Simulation summary

YGe (space group Pnma) was studied in r2SCAN meta-GGA, where its ε_2^inter(0.5 eV) equals 12, its ε_2^inter(0.75 eV) equals 22, its ε_2^inter(1 eV) equals 26, its ε_2^inter(1.25 eV) equals 14, its ε_2^inter(1.5 eV) equals 11 and its ε_2^inter(2 eV) equals 13.